Zr₃N (space group R3̄c), compare: mixture
functional: RPBE against the same mixture relaxed again
RPBE formation energy with respect to the mixture of competing phases: 9 meV atom⁻¹